Computed values

Eu<sub>2</sub>VO<sub>4</sub>(SO<sub>4</sub>) (space group I-4m2, no. 119) by r²SCAN -> net magnetic moment 0.00 μB per formula unit
MnSi3P3 (space group P21) by r²SCAN -> net magnetic moment 2.00 μB/formula unit
ScNbSe<sub>4</sub> (space group P2/m, no. 10) by r²SCAN (remark: the magnetic order is undecided) -> total moment μ<sub>tot</sub> 0.05 μB per formula unit
Ti2NbB4 (space group Immm) by r²SCAN -> magnetic moment 0.00 μB/formula unit
CeOs<sub>2</sub>Si<sub>2</sub> (space group I4/mmm, no. 139) by GGA-PBE -> magnetic moment per formula unit 0.00 μB
Pb<sub>3</sub>ZrO<sub>8</sub> (space group P2, no. 3) by HSE06 -> total spin moment 0.00 μB per formula unit
NaLuHg<sub>2</sub>O<sub>4</sub> (space group P2/m, no. 10) by r²SCAN -> total magnetic moment 0.00 μB/formula unit
Li<sub>4</sub>BiSe<sub>2</sub>I<sub>3</sub> (space group P-3m1, no. 164) by r2SCAN+D4 -> M<sub>tot</sub> per f.u. 0.00 Bohr magnetons
cubic perovskite barium ruthenium trioxide by r²SCAN (remark: doubtful) -> total spin moment 2.29 μB/formula unit
Fe<sub>2</sub>ScIn<sub>3</sub>S<sub>8</sub> (space group R-3m, no. 166) by GGA-PBE (remark: another spin order may be lower) -> magnetic moment per formula unit 8.00 μB
LaBiNb2O8 (space group C2) by r²SCAN -> magnetic moment per formula unit 0.00 μB
perovskite bismuth indate (space group Pna2<sub>1</sub>, no. 33) by r²SCAN -> magnetic moment 0.00 μB per formula unit
Na<sub>6</sub>UMg<sub>2</sub>P (space group Pmmn, no. 59) by r²SCAN (remark: the magnetic order is undecided) -> total spin moment 3.02 μB per formula unit
PbGaTaO<sub>6</sub> (space group P312, no. 149) by r2SCAN+rVV10 -> magnetic moment 0.00 μB/formula unit
AuCrS2 (space group R-3m) by WC -> magnetic moment 0.00 μB/formula unit
CaAc<sub>2</sub>Sb<sub>4</sub> (space group P-4m2, no. 115) by GGA-PBE -> magnetic moment 0.00 μB/formula unit
Na6RuF12 (space group P-1, No. 2) by r²SCAN -> total spin moment 4.00 μB/formula unit
Li<sub>2</sub>AgPbCl<sub>6</sub> (space group C2/c, no. 15) by r2SCAN+rVV10 -> magnetic moment per formula unit 0.00 μB
FrSbS<sub>2</sub> (space group P2<sub>1</sub>/c, no. 14) by r2SCAN+rVV10 -> magnetic moment per formula unit 0.00 μB
KSr2Cr4P4 (space group C2/m) by r2SCAN+rVV10 -> total magnetic moment 0.00 μB/formula unit
lithium orthomolybdate (space group Fd-3m, no. 227) by r²SCAN -> magnetic moment per formula unit 0.00 μB
Sr<sub>2</sub>CuNiO<sub>3</sub>Se (space group P4/nmm, no. 129) by PBEsol+SOC (remark: another spin order may be lower) -> magnetic moment 1.17 μB per formula unit
cobalt diarsenide (space group P2<sub>1</sub>/c, no. 14) by r²SCAN -> magnetic moment 0.00 μB/formula unit
Mg3Si4O10F2 (space group P-1) by r²SCAN -> total spin moment 0.00 μB per formula unit